Computed values

Task: estimate the DFT (r2SCAN) result for Cl in an interstitial position (Cl_i) in nickel boride (Ni3B) [Pnma, #62].
Answer: total magnetic moment of the cell with one extra Cl atom relative to the pristine cell 0.00 μB